Calculated properties

CsHf4Ta2N9 (P-1) | r2SCAN | volume of the unit cell: 270.1 Å³ | number of atoms in the cell: 16